Calculated properties

- ScTi7O12 (Pca21): r2SCAN meta-GGA volume of the unit cell (Z = 4) 859.2 Å³, volume per atom 10.74 Å³
- Mo6PtNi2 (P-3m1): PET-OMat-S (machine-learned potential) conventional cell volume 133.7 Å³, number of atoms in the cell 9
- RbBaNbSe4 (P21/m): r2SCAN+rVV10 volume of the conventional unit cell 471.0 Å³, number of formula units Z 2, volume per atom 33.64 Å³
- InGa2Al3As4BiSb (Cm): r2SCAN meta-GGA cell volume V 627.4 Å³, number of formula units Z 2